Computed values

Calculations on Ag₄TeS₅ (space group I4/m) with Boltzmann equation in r2SCAN+rVV10 yield an average phonon linewidth-to-frequency ratio at 300 K from the Boltzmann transport equation with r2SCAN of 11.10 %. With Boltzmann equation in r2SCAN, we obtain for K₄ZnGa₁₂P₁₀ (space group I4̄3m) (temperature: 300) an average phonon linewidth-to-frequency ratio at 300 K from the Boltzmann transport equation with r2SCAN of 1.15 %. Calculations on CrSiP2ON5 (space group Cm) (temperature: 300, grain: 20) with Boltzmann equation in r2SCAN yield an average phonon linewidth-to-frequency ratio at 300 K from the Boltzmann transport equation with r2SCAN of 0.50 % and a fractional contribution of intermode tunnelling to κph at T = 300 K from the phonon Boltzmann equation in r2SCAN of 0.33 %.